[r²SCAN+rVV10 with HSE06 band edges] hexagonal Li₃P(0001) deposited on tetragonal PtS(100): valence band lineup (Li₃P measured from PtS) = 0.277 eV, conduction band lineup (Li₃P measured from PtS) = -0.00500 eV
[DFT-PBEsol] NiAs-type IrSb, +3.6% uniaxial strain along [1-100], other dimensions held: mean nearest-neighbour distance = 2.732 Å, shortest Ir–neighbor distance in the first coordination shell = 2.732 Å, longest Ir–neighbour distance in the first coordination sphere = 2.762 Å